Calculated properties

* Ag2CdO4 (I41/a), holes: r2SCAN with spin–orbit coupling (remark: The undoped crystal's own electrons and holes change the coefficient by 10 μV/K or more up to 10¹⁹ per cm³ at 900 K, and the second set's often at heavier doping and lower temperature too. Those values, of which some even have their sign reversed, hang on the gap, and on giving electrons and holes the same relaxation time. r2SCAN usually makes a gap too narrow. HSE06 gives these bands a gap of 2.15 eV; The holes are so heavy that they may hop rather than move in bands, which the calculation assumes) Seebeck coefficient at 600 K and a carrier concentration of 1e+18 cm⁻³ 855 uV/K, Seebeck coefficient at 600 K and a carrier concentration of 1e+19 cm⁻³ 660 uV/K, Seebeck coefficient at 600 K and a carrier concentration of 1e+20 cm⁻³ 462 uV/K, Seebeck coefficient at 600 K and a carrier concentration of 1e+21 cm⁻³ 264 uV/K
* Y2Mo4O15 (No. 14), electrons in the conduction band: HSE06 with spin–orbit coupling Seebeck coefficient at 600 K and a carrier concentration of 1e+18 cm⁻³ -697 uV/K, Seebeck coefficient at 600 K and a carrier concentration of 1e+19 cm⁻³ -499 uV/K, Seebeck coefficient at 600 K and a carrier concentration of 1e+20 cm⁻³ -301 uV/K, Seebeck coefficient at 600 K and a carrier concentration of 1e+21 cm⁻³ -108 uV/K
* SrCa8Sb6 (No. 148), hole carriers: r2SCAN with spin–orbit coupling Seebeck coefficient at 600 K and a carrier concentration of 1e+18 cm⁻³ 536 uV/K, Seebeck coefficient at 600 K and a carrier concentration of 1e+19 cm⁻³ 340 uV/K, Seebeck coefficient at 600 K and a carrier concentration of 1e+20 cm⁻³ 160 uV/K, Seebeck coefficient at 600 K and a carrier concentration of 1e+21 cm⁻³ 48 uV/K
* NH4AgMoS4 (I-4), electrons: r2SCAN with spin–orbit coupling (remark: The undoped crystal's own electrons and holes change the coefficient by 10 μV/K or more up to 10¹⁸ per cm³ at 900 K, and the second set's often at heavier doping and lower temperature too. Those values hang on the gap, and on giving electrons and holes the same relaxation time. r2SCAN usually makes a gap too narrow. HSE06 gives these bands a gap of 2.02 eV) Seebeck coefficient at 600 K and a carrier concentration of 1e+18 cm⁻³ -716 uV/K, Seebeck coefficient at 600 K and a carrier concentration of 1e+19 cm⁻³ -518 uV/K, Seebeck coefficient at 600 K and a carrier concentration of 1e+20 cm⁻³ -323 uV/K, Seebeck coefficient at 600 K and a carrier concentration of 1e+21 cm⁻³ -154 uV/K
* anti-bixbyite Be3N2, electrons in the conduction band: HSE06 with spin–orbit coupling Seebeck coefficient at 600 K and a carrier concentration of 1e+18 cm⁻³ -518 uV/K, Seebeck coefficient at 600 K and a carrier concentration of 1e+19 cm⁻³ -322 uV/K, Seebeck coefficient at 600 K and a carrier concentration of 1e+20 cm⁻³ -146 uV/K
* Sr2MoO5 (P1), holes: r2SCAN with spin–orbit coupling (remark: The holes are so heavy that they may hop rather than move in bands, which the calculation assumes) Seebeck coefficient at 600 K and a carrier concentration of 1e+18 cm⁻³ 825 uV/K, Seebeck coefficient at 600 K and a carrier concentration of 1e+19 cm⁻³ 626 uV/K, Seebeck coefficient at 600 K and a carrier concentration of 1e+20 cm⁻³ 428 uV/K, Seebeck coefficient at 600 K and a carrier concentration of 1e+21 cm⁻³ 228 uV/K
* Ba5Au2O8 (No. 139), electrons in the conduction band: r2SCAN with spin–orbit coupling Seebeck coefficient at 600 K and a carrier concentration of 1e+18 cm⁻³ -532 uV/K, Seebeck coefficient at 600 K and a carrier concentration of 1e+19 cm⁻³ -336 uV/K, Seebeck coefficient at 600 K and a carrier concentration of 1e+20 cm⁻³ -156 uV/K, Seebeck coefficient at 600 K and a carrier concentration of 1e+21 cm⁻³ -39 uV/K
* Li4As2O7 (No. 2), hole carriers: r2SCAN with spin–orbit coupling (remark: The holes are so heavy that they may hop rather than move in bands, which the calculation assumes) Seebeck coefficient at 600 K and a carrier concentration of 1e+18 cm⁻³ 781 uV/K, Seebeck coefficient at 600 K and a carrier concentration of 1e+19 cm⁻³ 583 uV/K, Seebeck coefficient at 600 K and a carrier concentration of 1e+20 cm⁻³ 384 uV/K, Seebeck coefficient at 600 K and a carrier concentration of 1e+21 cm⁻³ 186 uV/K